DFT results

[r²SCAN] cesium niobium rhenium oxide Cs₂Nb₃ReO₁₂ [R3]: total spin moment = 0.00 μB per formula unit
[r2SCAN+rVV10] intermetallic Mn₂AlIn [P4/mmm] (remark: another spin order may be lower): total spin moment = 6.77 μB per formula unit
[r²SCAN] Cs₂Al₂Sb₂O₇ [P3̄m1]: total spin moment = 0.00 μB per formula unit
[r²SCAN] Pa₄HfV₄Si₃O₂₈ [R3]: total spin moment = 0.00 μB per formula unit
[r²SCAN] strontium subnitride [R3̄m]: total spin moment = 0.00 μB per formula unit
[r²SCAN] WPd12 [Im-3]: total spin moment = 0.00 μB per formula unit
[r2SCAN+rVV10] Na3Ce2USe6 [C2/m]: total spin moment = 5.00 μB per formula unit
[r2SCAN+rVV10] sodium osmium fluoride Na₂OsF₆ [P3̄1m]: total spin moment = 2.00 μB per formula unit
[r2SCANh] C14 HfMn₂ (remark: in its own antiferromagnetic order): total spin moment = 0.00 μB per formula unit
[r2SCAN+D4] Bi₃O₂S₂Cl [I4mm]: total spin moment = 0.00 μB per formula unit
[r2SCAN+rVV10] CsAg2VO4 [I-42m]: total spin moment = 0.00 μB per formula unit
[PBE] InTaF6 [Fm-3m]: total spin moment = 0.00 μB per formula unit